- rubidium tetrachlorocuprate(II) (space group Cmce), 300 K: r²SCAN+rVV10 cubic forces at classical thermal displacements percent of harmonic 24, four phonon percent of heat carrying phonons scattering 16, tunnelling percent of conductivity 19
- TmCo4B4 (space group P42/nmc): r2SCAN mean Bader basin volume (Tm) 12.4 Å³, mean Bader basin volume (Co) 10.1 Å³, mean Bader basin volume (B) 8.0 Å³
- HILi₂O (space group Pnma), I vacancy, at the allowed chemical potentials that minimize its formation energy: r²SCAN with HSE06 band edges formation energy with Fermi level at valence band top (charge +1) -1.24 eV, formation energy with Fermi level at valence band top (charge 0) 2.66 eV, formation energy with Fermi level at valence band top (charge -1) 7.68 eV
- Bi3Te2S (space group P-3m1), electrons: HSE06 + spin-orbit coupling Seebeck coefficient at 600 K (doping 1e+20 per cm³) -45 μV/K
- BrCl₁₄P₃ (space group I4/m): r²SCAN + spin-orbit coupling valence spin splitting 0.00 meV, valence spin splitting coefficient α 0.00 eV Å, conduction spin splitting 0.00 meV, conduction spin splitting coefficient α 0.00 eV Å
- C₁₃H₁₀BrNO (space group P-1): r²SCAN+rVV10 elastic constant (C45) -1.1 GPa, elastic constant (C46) -0.4 GPa, elastic constant (C56) 0.8 GPa
- copper(I) sulfide (101) deposited on barium stannate (110): r²SCAN+rVV10 work of separation 1.03 J/m², shortest distance across 1.86 Å, interface dipole 0.110 eV
- Bi₃I₂O₄Rb (space group Amm2): r²SCAN shifted to the HSE06 gap refractive index at 589 nm (along a) 2.51, refractive index at 589 nm (along b) 2.52, refractive index at 589 nm (along c) 2.31